When Nb$_{3}$Os$_{2}$CuSn$_{3}$ (space group P$\bar{6}$2m, no. 189) is calculated with r²SCAN, the magnetic moment is 0.00 μB per formula unit.
We ran PBEsol+SOC on TiCo$_{4}$Ge$_{3}$ (space group I4/mmm, no. 139) (remark: another spin order may be lower) and found that its net moment is 2.86 μB/formula unit.
When Mo$_{4}$AlSe$_{8}$ (space group F$\bar{4}$3m, no. 216) is calculated with GGA-PBEsol, the total spin moment is 0.87 μB per formula unit.
When NiCo2TeO6 (space group R3) is calculated with r2SCAN+U, the net magnetic moment is 0.00 μB/formula unit.
When FeCu$_{3}$Ni$_{3}$ (space group R3m, no. 160) is calculated with r²SCAN (remark: another spin order may be lower), the total magnetic moment per formula unit is 4.53 μ_B.
When Ag$_{2}$CdSiTe$_{2}$Se$_{2}$ (space group C2, no. 5) is calculated with r2SCAN+rVV10, the magnetic moment is 0.00 μB/formula unit.
When IrAg (space group R-3m) is calculated with LDA, the total spin moment per formula unit is 0.00 μB.
We ran r²SCAN on Li7Hg2 (space group P-3m1) and found that its total magnetic moment per formula unit is 0.00 μB.
We ran WC on bismuth ferrite (BiFeO$_{3}$) (space group R3c, no. 161) (remark: not the ground state) and found that its magnetic moment is 3.08 μB/formula unit.
When V10S21 (space group P-1) is calculated with r2SCAN+rVV10 (remark: the magnetic order is undecided), the total magnetic moment is 16.00 μB per formula unit.
When CrPt9Au2 (space group P4/mmm) is calculated with MS1 (remark: another spin order may be lower), the net magnetic moment is 3.12 μB/formula unit.
We ran r²SCAN on Sc$_{4}$CoAg$_{3}$ (space group P4/mmm, no. 123) and found that its magnetic moment is 0.68 μB per formula unit.
When TiMn$_{6}$Ge$_{6}$ (space group P6/mmm, no. 191) is calculated with r²SCAN, the total spin moment is 13.03 μB/formula unit.
When TiCoGa5 (space group P4/mmm) is calculated with BEEF-vdW, the magnetic moment is 0.00 μB per formula unit.
When Fe2Co3Ge (space group P-3m1) is calculated with r²SCAN, the total spin moment per formula unit is 10.89 μB.
When CrGe$_{2}$ (space group P4/mmm, no. 123) is calculated with r²SCAN, the total magnetic moment per formula unit is 0.00 μB.
We ran GGA-PBEsol on Ru$_{3}$Ni$_{2}$ (space group R$\bar{3}$m, no. 166) (remark: another spin order may be lower) and found that its total magnetic moment is 0.77 μB/formula unit.
When Re$_{2}$SeTe$_{3}$ (space group P3m1, no. 156) is calculated with LDA, the total spin moment per formula unit is 0.00 μB.
When MgMnSc$_{4}$S$_{8}$ (space group F$\bar{4}$3m, no. 216) is calculated with r²SCAN (remark: the magnetic order is undecided), the total magnetic moment is 5.00 μB/formula unit.
We ran r²SCAN on Eu$_{3}$NbO$_{6}$ (space group P2$_{1}$/c, no. 14) and found that its net moment per formula unit is 20.0 μB.
When Zn$_{2}$SeS (space group Pna2$_{1}$, no. 33) is calculated with HSE, the magnetic moment is 0.00 μB per formula unit.
We ran GGA-PBE on ZnHfF$_{6}$ (space group Fm$\bar{3}$m, no. 225) and found that its net magnetic moment is 0.00 μB per formula unit.
When L10 MnNi (space group P4/mmm) is calculated with GGA-PBEsol (remark: doubtful: it relaxed to a cell whose proportions differ from the given one's by over 8%), the total spin moment is 0.00 μB per formula unit.
We ran HSE03 on ZrTiVSe$_{6}$ (space group Cm, no. 8) (remark: another spin order may be lower) and found that its magnetic moment is 1.51 μB/formula unit.
When Na$_{4}$Al$_{3}$Si$_{3}$O$_{12}$(O$_{2}$) (space group C2, no. 5) is calculated with GGA-PBEsol (remark: the magnetic order is undecided), the net moment is 1.00 μB/formula unit.
We ran r²SCAN on Sr$_{3}$MgO (space group Pm$\bar{3}$m, no. 221) (remark: the magnetic order is undecided) and found that its net moment per formula unit is 0.35 μB.
When BaIr$_{6}$P$_{2}$ (space group P4/mmm, no. 123) is calculated with r²SCAN, the total spin moment is 0.00 μB/formula unit.
When CsCr$_{2}$O$_{6}$ (space group Fd$\bar{3}$m, no. 227) is calculated with GGA-PBE (remark: another spin order may be lower), the total magnetic moment is 0.98 μB per formula unit.
We ran r²SCAN on Zr$_{3}$TiMn$_{8}$ (space group P3m1, no. 156) and found that its magnetic moment is 0.00 μB per formula unit.
When LaY$_{2}$O$_{3}$Br$_{3}$ (space group C2/m, no. 12) is calculated with r²SCAN, the net magnetic moment is 0.00 μB/formula unit.
When YMnO3 (space group P63cm) is calculated with GGA-PBE (remark: in its own antiferromagnetic order), the total spin moment is 0.00 μB/formula unit.
We ran r2SCAN+rVV10 on K$_{8}$Nb$_{8}$V$_{6}$O$_{39}$ (space group P$\bar{3}$m1, no. 164) and found that its net moment is 0.00 μB/formula unit.